DFT results

1. La₃Cu₂Ge₄ (space group C2/m): r2SCAN ρph(300 K) along the best-conducting direction (r2SCAN) 47.57 μΩ·cm
2. Pt₅InP (space group P4/mmm): r2SCAN ρph(300 K) along the best-conducting direction (r2SCAN) 13.73 μΩ·cm, resistivity ratio of the least conductive to the most conductive direction at the r2SCAN level 1.41, phonon-limited resistivity at 77 K from the Ziman formula (r2SCAN) 3.30 μΩ·cm, phonon-limited temperature coefficient of resistivity α (r2SCAN, 300 K) 0.353 % per K, r2SCAN Drude scattering time τ at 300 K 24.1 fs, ħω_p (r²SCAN) 3.46 eV
3. GaHf₄Ge₃Te₄ (space group P4̄2m): r2SCAN ρph(300 K) along the best-conducting direction (r2SCAN) 13.09 μΩ·cm, resistivity ratio of the least conductive to the most conductive direction at the r2SCAN level 12.90, phonon-limited resistivity at 77 K from the Ziman formula (r2SCAN) 2.83 μΩ·cm, phonon-limited temperature coefficient of resistivity α (r2SCAN, 300 K) 0.364 % per K, r2SCAN Drude scattering time τ at 300 K 19.7 fs, ħω_p (r²SCAN) 3.62 eV
4. Ti₂B₂C (space group R3̄m): r2SCAN ρph(300 K) along the best-conducting direction (r2SCAN) 6.40 μΩ·cm, resistivity ratio of the least conductive to the most conductive direction at the r2SCAN level 1.05, phonon-limited resistivity at 77 K from the Ziman formula (r2SCAN) 0.17 μΩ·cm, phonon-limited temperature coefficient of resistivity α (r2SCAN, 300 K) 0.564 % per K, τ_Drude(300 K) 51.2 fs, ħω_p (r²SCAN) 3.80 eV